Computed values

When amorphous Zn69Ga20Sn11 oxide is calculated with r2SCAN with HSE06's shift (remark: a learned potential made the glass), the n(633 nm) is 2.030.
When a-(SnO2)0.473(ZnO)0.343(Al2O3)0.107(Ga2O3)0.077 is calculated with r2SCAN with HSE06's shift (remark: a learned potential made the glass), the n(633 nm) is 1.960.
We ran r2SCAN with HSE06's shift on a-(ZnO)0.75(In2O3)0.087(MgO)0.163 (remark: a learned potential made the glass) and found that its n(633 nm) is 2.053.
We ran r2SCAN with HSE06's shift on a-ZnO–In2O3 (68.4 mol% ZnO, 31.6 mol% In2O3) (remark: a learned potential made the glass) and found that its n(633 nm) is 2.188.
We ran r2SCAN with HSE06's shift on a-(In2O3)0.355(SnO2)0.34(ZnO)0.241(Al2O3)0.064 (remark: a learned potential made the glass) and found that its n(633 nm) is 2.071.
We ran r2SCAN with HSE06's shift on amorphous Zn52Ge29In19 oxide (remark: a learned potential made the glass) and found that its n(633 nm) is 1.946.